Simulation summary

Q: What does PBEsol give for tetragonal Zr$_4$Au (#139)?
A: The ρλ figure of merit for c-axis transport is 21.36 10⁻¹⁶ Ω m², the Poisson's ratio (Hill) is 0.336, the polycrystalline longitudinal elastic wave velocity v$_l$ is 4.373 km/s, the v$_t$ (polycrystal) is 2.174 km/s and the Debye temperature derived from elastic moduli is 263.1 K.

Task: estimate the PBEsol result for trigonal MgLaNi$_2$Ge$_2$ (#164) (lattice fixed to that of MgLaNi$_2$Si$_2$).
Answer: ρλ figure of merit for c-axis transport 17.81 10⁻¹⁶ Ω m²

Task: estimate the r2SCAN result for PtGaSi (P4/nmm).
Answer: ρλ figure of merit for c-axis transport 13.84 10⁻¹⁶ Ω m²

Q: What does r2SCAN give for tetragonal TiMoGe (#139)?
A: The ρλ figure of merit for c-axis transport is 12.49 10⁻¹⁶ Ω m².

Task: estimate the PBEsol result for SrCuPtGe2 (I-4m2).
Answer: ρλ figure of merit for c-axis transport 12.69 10⁻¹⁶ Ω m²

Task: estimate the PBEsol result for SrRh2As2 (I4/mmm).
Answer: ρλ figure of merit for c-axis transport 14.94 10⁻¹⁶ Ω m²